DFT results

MgAu2AgAl2 (P-3m1), (10-10) surface, 3.9 Å film by N12 -> density of states within about 0.2 eV of the Fermi level 0.350 states/eV per atom
BePbSb₂ (No. 122) by r²SCAN -> density of states within about 0.2 eV of the Fermi level 0.099 states/eV per atom
Mg4IrCu2, (0001) film, about 14 Å thick (on the ordered crystal's own axes), with Al for the outermost Mg by v2-sregTM -> density of states within about 0.2 eV of the Fermi level 0.460 states/eV per atom
SrIrCuZn (R3m) by DFT-LDA -> density of states within about 0.2 eV of the Fermi level 0.450 states/eV per atom, mean Fermi velocity 4.768 10⁵ m/s
Al₅MoSc₂ (No. 107), in the Sc₂MoGa₅ lattice by HSE -> density of states within about 0.2 eV of the Fermi level 0.342 states/eV per atom
AgAl₆CuNi₂ (No. 156) by DFT-LDA -> density of states within about 0.2 eV of the Fermi level 0.210 states/eV per atom
SrMgPtGa2 (Imm2), (100) surface, 8.7 Å film by TM -> density of states within about 0.2 eV of the Fermi level 0.664 states/eV per atom
(101̄0) CrIr₂Pd surface (No. 166), 7.7 Å thick by r²SCAN -> density of states within about 0.2 eV of the Fermi level 0.918 states/eV per atom
Ag₂Al₂La (No. 139), +1% uniaxial strain parallel to [110] by r2SCAN+D3(BJ)+SOC -> density of states within about 0.2 eV of the Fermi level 0.541 states/eV per atom, energy relative to the unstrained cell 0.436 meV/atom, uniaxial stress, positive in tension 0.704 GPa
Mg2ScWS3O3 (P1) by WC (remark: doubtful: a missing or small moment may come from starting with too little spin, or none) -> density of states within about 0.2 eV of the Fermi level 0.338 states/eV per atom
Ca₂CuP₂Pd (No. 187), (0001)-plane biaxial strain: +2% by M06-SX -> density of states within about 0.2 eV of the Fermi level 0.131 states/eV per atom
(101) Cu₄RuY₅ surface (No. 123), 10.0 Å thick by r2SCAN+SOC (remark: doubtful) -> density of states within about 0.2 eV of the Fermi level 0.735 states/eV per atom
V2Mn4GeSi (P4/mmm) by DFT-LDA -> density of states within about 0.2 eV of the Fermi level 0.846 states/eV per atom
Cu₆GeSc₂ (No. 12), at 9 gigapascals by TASK -> density of states within about 0.2 eV of the Fermi level 0.422 states/eV per atom
Ru4RhPt3 (P4mm), (110) surface, 3.8 Å film by r²SCAN -> density of states within about 0.2 eV of the Fermi level 1.500 states/eV per atom
SSc₂Te (No. 160), (101̄0)-plane biaxial strain: +1% by GGA-PBEsol (remark: doubtful: the k-mesh, or the interpolation on it, may be too coarse) -> density of states within about 0.2 eV of the Fermi level 0.218 states/eV per atom, mean Fermi velocity 2.913 10⁵ m/s
Co₅FeLi₂ (No. 139), -0.8% uniaxial strain parallel to [100] by r²SCAN -> density of states within about 0.2 eV of the Fermi level 0.786 states/eV per atom, spin polarisation near the Fermi level -70.50 %, largest spin moment on one atom 2.737 μB
CoPd2Ge4 (C2/m) by optPBE-vdW -> density of states within about 0.2 eV of the Fermi level 0.399 states/eV per atom
(110) AuCaGaIn surface (No. 12), 8.2 Å thick by GGA-PBEsol (remark: doubtful) -> density of states within about 0.2 eV of the Fermi level 0.458 states/eV per atom
Se₄SnTa (No. 12), ultrathin sheet, 1L by TASK -> density of states within about 0.2 eV of the Fermi level 0.397 states/eV per atom
NbW2C2N (Amm2) by r²SCAN -> density of states within about 0.2 eV of the Fermi level 0.118 states/eV per atom, shear modulus (Hill average) 263.9 GPa, Young's modulus (Hill average) 640.8 GPa, Poisson's ratio (Hill average) 0.214, longitudinal speed of sound in a polycrystal 7.461 km/s, transverse speed of sound in a polycrystal 4.501 km/s
Ti3Se5Te (P3m1) by rVV10 -> density of states within about 0.2 eV of the Fermi level 0.391 states/eV per atom, shear modulus (Hill average) 21.67 GPa, Young's modulus (Hill average) 54.28 GPa, elastic constant C11 99.89 GPa, elastic constant C12 26.02 GPa, elastic constant C13 16.32 GPa
Nb2TiSiC4 (P3m1), +4.5% shear strain between [1-100] and [0001] by OFR2 -> density of states within about 0.2 eV of the Fermi level 0.457 states/eV per atom, energy relative to the unstrained cell 4.593 meV/atom, shear stress 2.662 GPa
TaTl₂Zn (No. 123) by DFT-LDA -> density of states within about 0.2 eV of the Fermi level 0.659 states/eV per atom, mean Fermi velocity 4.801 10⁵ m/s